Task: estimate the PET-OMat-S (machine-learned potential) result for intermetallic Ca₄NiCo₃ in #25.
Answer: wavenumber of the lowest-lying optical phonon at the Brillouin zone centre (negative if imaginary) 51.01 1/cm